First-principles data

MnHCl3 [P-1]; r²SCAN+U+rVV10; electron mass parallel to the a-axis 0.82 m₀
Sr3SnS4 [Pmm2, No. 25]; r²SCAN+rVV10; effective mass of electrons along the crystallographic c axis 0.15 m₀; electron mass parallel to the a-axis 0.32 m₀; m_e* along b 43 m₀
Cs4CmO4 [C2/m]; r²SCAN+rVV10; electron mass 18° off the ab-plane normal 5.7 m₀; m_e* along b 17 m₀; effective electron mass at 18° to the a direction 34 m₀
AgMoTeO6 [P-31c]; r2SCAN; conduction-band effective mass parallel to the ab plane 2.0 m₀; effective mass of electrons along the crystallographic c axis 24 m₀
AmGe2VO7 [C2, No. 5]; r²SCAN+U; conduction-band effective mass 17° off the bc-plane normal 7.8 m₀; electron effective mass along a direction 17° from [001] 15 m₀; m_e* along b 21 m₀
La2YAgS5 [Cmc21]; r2SCAN; electron mass parallel to the a-axis 0.51 m₀; effective mass of electrons along the crystallographic c axis 0.67 m₀; m_e* along b 1.9 m₀
FrCmTe2 [P63/mmc, No. 194]; r²SCAN+rVV10; conduction-band effective mass parallel to the ab plane 0.49 m₀; effective mass of electrons along the crystallographic c axis 0.70 m₀
Li2SnTeO6 [Pnn2, No. 34]; r2SCAN; effective mass of electrons along the crystallographic c axis 0.40 m₀; m_e* along b 0.43 m₀; electron mass parallel to the a-axis 0.59 m₀
LiAc2BiO6 [P21/c, No. 14]; r2SCAN; m_e* along b 0.67 m₀; electron effective mass along a direction 16° from [001] 0.87 m₀; conduction-band effective mass 16° off the bc-plane normal 0.96 m₀
FrTaBr6 [C2/c, No. 15]; r²SCAN+rVV10; electron mass 3° off the ab-plane normal 2.3 m₀; m_e* along b 2.6 m₀; effective electron mass at 3° to the a direction 3.0 m₀
Na2SrP4O12 [P4/nbm, No. 125]; r2SCAN; conduction-band effective mass parallel to the ab plane 0.49 m₀; effective mass of electrons along the crystallographic c axis 0.56 m₀
KNiPO4 [Pna21]; r²SCAN+U; m_e* along b 21 m₀; effective mass of electrons along the crystallographic c axis 29 m₀
C14H13N3O8 [P-1, No. 2]; r²SCAN+rVV10; electron mass parallel to the a-axis 2.0 m₀
Ba3VBS7 [Pnma, No. 62]; r²SCAN+rVV10; m_e* along b 1.6 m₀; electron mass parallel to the a-axis 4.7 m₀; effective mass of electrons along the crystallographic c axis 50 m₀
Sr2Sc2(B2O5)(BO3)2 [P-1]; r2SCAN; electron effective mass at 3° from the normal to the ac plane 5.4 m₀; electron effective mass along a direction 26° from [001] 22 m₀; effective electron mass at 26° to the a direction 40 m₀
C19H16N2O2 [P-1, No. 2]; r²SCAN+rVV10; effective electron mass at 3° to the a direction 5.9 m₀; electron mass 23° off the ab-plane normal 43 m₀
HgInSCl [R3m]; r²SCAN+rVV10; conduction-band effective mass parallel to the ab plane 0.55 m₀; effective mass of electrons along the crystallographic c axis 0.35 m₀
Rb2GeOSe2 [C2/m]; r²SCAN+rVV10; effective electron mass at 18° to the a direction 0.29 m₀; electron mass 18° off the ab-plane normal 0.37 m₀; m_e* along b 0.65 m₀
SrBiO3 [C2/c, No. 15]; r2SCAN; electron mass 13° off the [101] direction 0.32 m₀; electron mass 14° off the [10−1] direction 0.46 m₀; m_e* along b 0.55 m₀
RbMnBr3 [P63cm, No. 185]; r²SCAN+U+rVV10; conduction-band effective mass parallel to the ab plane 6.4 m₀; effective mass of electrons along the crystallographic c axis 42 m₀
RbCuHfSe2S [Cmcm]; r2SCAN; electron mass parallel to the a-axis 0.23 m₀; effective mass of electrons along the crystallographic c axis 3.5 m₀; m_e* along b 7.5 m₀
CuMoSbO6 [P42nm, No. 102]; r²SCAN+U; conduction-band effective mass parallel to the ab plane 1.7 m₀; effective mass of electrons along the crystallographic c axis 6.2 m₀
SnGe2As3 [C2/m]; r²SCAN+rVV10; conduction-band effective mass 12° off the bc-plane normal 0.082 m₀; m_e* along b 0.10 m₀; electron effective mass along a direction 12° from [001] 0.24 m₀
K2UOS3 [Immm]; r²SCAN+rVV10; m_e* along b 2.5 m₀; electron mass parallel to the a-axis 4.4 m₀
RbAgNpCl6 [P-31c, No. 163]; r²SCAN+rVV10; conduction-band effective mass parallel to the ab plane 38 m₀; effective mass of electrons along the crystallographic c axis 24 m₀
C12H16K2N12O16Zn [C2/m, No. 12]; r²SCAN+rVV10; electron mass 9° off the [10−1] direction 1.4 m₀; electron mass 24° off the [101] direction 7.6 m₀; m_e* along b 27 m₀
C10H9Cl2NO3 [P-1, No. 2]; r²SCAN+rVV10; conduction-band effective mass 9° off the bc-plane normal 2.1 m₀; electron effective mass m_e* (9° off the b-axis) 5.9 m₀; electron mass 7° off the ab-plane normal 49 m₀
LaAcS4 [Cm, No. 8]; r²SCAN+rVV10; m_e* along [10−1] 0.25 m₀; electron mass 4° off the [101] direction 2.8 m₀; m_e* along b 3.4 m₀
Rb4Cd3Br10 [I4/mmm]; r²SCAN+rVV10; conduction-band effective mass parallel to the ab plane 0.26 m₀; effective mass of electrons along the crystallographic c axis 2.4 m₀
MnO2 [R-3m, No. 166]; r²SCAN+U+rVV10; conduction-band effective mass parallel to the ab plane 0.82 m₀; effective mass of electrons along the crystallographic c axis 1.4 m₀
CsNa2BO3 [Pmmn]; r2SCAN; m_e* along b 0.32 m₀; effective mass of electrons along the crystallographic c axis 0.49 m₀; electron mass parallel to the a-axis 0.55 m₀
C21H14BrNO [P-1, No. 2]; r²SCAN+rVV10; m_e* along [110] 2.2 m₀; electron mass 9° off the [101] direction 17 m₀; electron mass 8° off the [1−1−1] direction 32 m₀